Compound & Symmetry & Method & Result \\
\hline
Ca2InGa & P4/mmm, #123 & r2SCAN meta-GGA & electric field gradient Vzz at Ca 0.21 ×10²¹ V/m²; (Vxx − Vyy)/Vzz at the Ca site 0.94; magnitude of e²qQ/h at the Ca site 0.204 MHz; max. NQR freq. (Ca) 0.040 MHz; electric field gradient Vzz at In 0.47 ×10²¹ V/m²; (Vxx − Vyy)/Vzz at the In site 0.00 \\
Lu3CuO6 & P-1, #2 & r2SCAN meta-GGA & electric field gradient Vzz at Cu -12.6 ×10²¹ V/m²; (Vxx − Vyy)/Vzz at the Cu site 0.14; magnitude of e²qQ/h at the Cu site 66.8 MHz; max. NQR freq. (Cu) 33.5 MHz \\
Pb2U3Se8 & C2/m & r²SCAN+rVV10 & electric field gradient Vzz at Pb 12.8 ×10²¹ V/m²; (Vxx − Vyy)/Vzz at the Pb site 0.67 \\
Rb2LiDyBr6 & Fm-3m, #225 & r²SCAN+rVV10 & electric field gradient Vzz at Rb 0.00 ×10²¹ V/m²; electric field gradient Vzz at Li 0.00 ×10²¹ V/m²; electric field gradient Vzz at Dy 0.00 ×10²¹ V/m²; electric field gradient Vzz at Br 8.58 ×10²¹ V/m²; (Vxx − Vyy)/Vzz at the Br site 0.00; magnitude of e²qQ/h at the Br site 64.0 MHz \\
FrCoAlF6 & Imma, #74 & r²SCAN+U & electric field gradient Vzz at Al 1.42 ×10²¹ V/m²; (Vxx − Vyy)/Vzz at the Al site 0.08; magnitude of e²qQ/h at the Al site 5.04 MHz; max. NQR freq. (Al) 1.51 MHz \\
Zr6MnRu5 & Immm, #71 & r2SCAN meta-GGA & electric field gradient Vzz at Mn -0.68 ×10²¹ V/m²; (Vxx − Vyy)/Vzz at the Mn site 0.49; magnitude of e²qQ/h at the Mn site 5.44 MHz; max. NQR freq. (Mn) 1.56 MHz \\
Y5Zn2Te & I4/mcm & r2SCAN meta-GGA & electric field gradient Vzz at Zn -4.88 ×10²¹ V/m²; (Vxx − Vyy)/Vzz at the Zn site 0.50; magnitude of e²qQ/h at the Zn site 14.4 MHz; max. NQR freq. (Zn) 4.13 MHz; electric field gradient Vzz at Te -6.36 ×10²¹ V/m²; (Vxx − Vyy)/Vzz at the Te site 0.00 \\
CaPtAl4Ge2 & R-3m & r2SCAN meta-GGA & electric field gradient Vzz at Ca 0.14 ×10²¹ V/m²; (Vxx − Vyy)/Vzz at the Ca site 0.00; magnitude of e²qQ/h at the Ca site 0.136 MHz; max. NQR freq. (Ca) 0.029 MHz; electric field gradient Vzz at Ge -0.96 ×10²¹ V/m²; (Vxx − Vyy)/Vzz at the Ge site 0.00 \\